Simulation summary

formula, symmetry, functional, states at Fermi level with spin-orbit coupling [per eV per atom]
ScCoSn, "P4/nmm, #129", r2SCAN meta-GGA, 0.51